DFT results

CeAgSb2 (space group P4/nmm)
functional: PBEsol
unit cell volume (Z = 2): 192.7 Å³

SnPtS2Se2 (space group P3m1)
functional: rev-vdW-DF2
unit cell volume (Z = 1): 135.3 Å³
volume per atom: 22.56 Å³

matlockite-type BaFI (space group P4/nmm)
functional: PBEsol
unit cell volume: 168.0 Å³
number of atoms in the cell: 6

Ag7Cu2 (space group P-3m1)
functional: SevenNet-l3i5 (machine-learned potential)
unit cell volume (9 atoms): 151.0 Å³
volume per atom: 16.77 Å³

Na2IrO4 (space group C2/m)
functional: r²SCAN
unit cell volume: 166.5 Å³
number of formula units Z: 2

Rh2O3(II)-type ferric oxide
functional: r²SCAN
unit cell volume: 194.0 Å³
number of atoms in the cell: 20
volume per atom: 9.700 Å³

3C-SiC (space group F-43m)
functional: Tersoff (force field)
unit cell volume: 82.84 Å³
number of formula units Z: 4

Cs2TlVSe4 (space group I-42m)
functional: r2SCAN+rVV10
unit cell volume: 552.3 Å³
number of formula units Z: 2
volume per atom: 34.52 Å³

Bi2SeS2 (space group Pnma)
functional: r2SCAN+D4
unit cell volume: 538.2 Å³
number of atoms in the cell: 20

TaWN2 (space group Pmm2)
functional: r²SCAN
unit cell volume (Z = 1): 41.85 Å³

MoWO5 (space group I4mm)
functional: PBE
unit cell volume: 252.2 Å³
number of atoms in the cell: 14
volume per atom: 18.01 Å³

ZnSiSb2 (space group P4/mmm)
functional: PBEsol
unit cell volume (Z = 1): 83.50 Å³

ThV2Si2C (space group P4/mmm)
functional: r²SCAN
unit cell volume (6 atoms): 90.72 Å³
volume per atom: 15.12 Å³

rock-salt potassium chloride
functional: PET-OMat-S (machine-learned potential)
unit cell volume (8 atoms): 260.4 Å³
volume per atom: 32.55 Å³

CaCo2Ga3 (space group Cmcm)
functional: r²SCAN
unit cell volume: 393.6 Å³
number of atoms in the cell: 24

ordered Ca2AsCl0.5I0.5 (space group R-3m)
functional: r2SCANh+SOC
unit cell volume (hexagonal axes, 24 atoms): 691.8 Å³

NaInS2 (space group R-3m)
functional: PBEsol
unit cell volume (hexagonal axes): 248.7 Å³
number of atoms in the cell: 12

Zn8FeGa3O9N3 (space group P1)
functional: r²SCAN
unit cell volume (Z = 1): 282.7 Å³
volume per atom: 11.78 Å³

TlSr2AsCl2 (space group P-6m2)
functional: PBE
unit cell volume: 201.5 Å³
number of atoms in the cell: 6
volume per atom: 33.59 Å³

Ba3Ir(CN)3 (space group P-6)
functional: r²SCAN
unit cell volume (Z = 1): 219.0 Å³
volume per atom: 21.90 Å³

FeCo2Al4 (space group R-3m)
functional: r²SCAN
unit cell volume (hexagonal axes, 21 atoms): 272.6 Å³

NaCd2MoF8 (space group Cmmm)
functional: r2SCAN+U
unit cell volume (Z = 2): 352.6 Å³
volume per atom: 14.69 Å³

Na3AgIn2 (space group Fd-3m)
functional: r²SCAN
unit cell volume (96 atoms): 2547 Å³
volume per atom: 26.53 Å³

PbCdSe2 (space group Pmc21)
functional: PBEsol
unit cell volume (Z = 2): 253.8 Å³

C13H9F2NO (space group P-1)
functional: r2SCAN+rVV10
unit cell volume: 475.3 Å³
number of atoms in the cell: 52
volume per atom: 9.140 Å³

Ga2AlSb3 (space group C222)
functional: PET-MAD-S 1.6+D3(BJ) (machine-learned potential)
unit cell volume (Z = 4): 687.7 Å³

titanium dioxide (space group C2/m)
functional: r2SCAN+U
unit cell volume (Z = 16): 562.1 Å³

ScAl3C3 (space group P63/mmc)
functional: r²SCAN
unit cell volume: 161.7 Å³
number of atoms in the cell: 14

Fe2AsO (space group Imma)
functional: CHGNet 0.3.0 (machine-learned potential)
unit cell volume (16 atoms): 256.6 Å³
volume per atom: 16.04 Å³

tin disulfide (space group C2/m)
functional: MACE-MPA-0+D3(BJ) (machine-learned potential)
unit cell volume (18 atoms): 399.1 Å³

Li2MnN2H2 (space group Ima2)
functional: r2SCAN+rVV10
unit cell volume (28 atoms): 242.5 Å³

PdAu2Se (space group Cmcm)
functional: PBEsol
unit cell volume (16 atoms): 280.9 Å³
volume per atom: 17.56 Å³